Calculated properties

Within B3LYP, gahnite (zinc aluminate) (remark: the highest polar mode's) is found to have a ν_TO(Γ) of 639 cm^-1.

VW2Mo (space group Fm-3m) was studied in r²SCAN, where its nearest-neighbour V–W distance equals 2.70 Å and its nearest-neighbour W–Mo distance equals 2.70 Å.

Within PET-MAD-S 1.6 (machine-learned potential), Ba3PdO4 (space group I4/mmm) is found to have a lowest q = 0 optical phonon frequency ν_opt (minus sign if imaginary) of -56.68 cm^-1.

akimotoite (MgSiO3) (space group R-3) was studied in HSE06, where its theoretical lowest direct bandgap equals 8.30 eV. Measurements on MgSiO3 (enstatite, Pbca) find a band gap of 8.8 eV (300 K, normal-incidence specular reflectance).

CaRu4As12 (space group Im-3) was studied in r²SCAN, where its E_f equals -0.45 eV atom⁻¹.

Within r2SCAN+rVV10 with HSE06 band edges, the GaP(110)/NdSe2(100) interface (remark: 4f levels left out) is found to have a hole barrier from GaP into NdSe2 of -0.909 eV and an electron barrier from NdSe2 into GaP of 0.859 eV.

Within r2SCAN+rVV10, Hg4GeS6 (space group Cc) is found to have an energy above hull (E_hull) of 18 meV/atom, a cohesive energy of 2.58 eV atom⁻¹, a D_calc of 6.82 g/cm^3 and a formation energy per atom including spin-orbit coupling of -0.272 eV atom⁻¹. When it is measured, the density is 6.9 g/cm³ (low-temperature monoclinic).

Nb7Fe6B8 (space group P6/m) was studied in r²SCAN, where its per-atom electron population of the occupied Nb(4d) states equals 4.2, its normalized first moment of the occupied Nb 4d projected density of states about E_F equals -3.19 eV, its per-atom electron population of the occupied Fe(3d) states equals 6.7, its normalized first moment of the occupied Fe 3d projected density of states about E_F equals -2.30 eV, its per-atom electron population of the occupied B(2p) states equals 2.6 and its normalized first moment of the occupied B 2p projected density of states about E_F equals -4.35 eV.

Mn2GaB2 (space group Cmmm) was studied in r²SCAN, where its elastic tensor component C11 equals 363 GPa, its elastic tensor component C12 equals 107 GPa, its elastic tensor component C13 equals 66.1 GPa, its elastic tensor component C22 equals 275 GPa, its elastic tensor component C23 equals 91.2 GPa and its elastic tensor component C33 equals 154 GPa.

Within HSE06+D3, Po2Bi2S (space group R-3m) is found to have a theoretical min. direct gap of 0.232 eV.

Nb2PS10 (space group P21212) was studied in r2SCAN+rVV10, where its energy above hull (E_hull) equals 0.0 meV/atom, its cohesive energy equals 4.37 eV atom⁻¹ and its D_calc equals 2.76 g/cm^3.

Within HSE06, RbLuSe2 (space group R-3m) is found to have a theoretical lowest direct bandgap of 3.60 eV, a theoretical band gap with SOC of 2.59 eV and a theoretical minimum vertical band gap in the presence of SOC of 3.42 eV.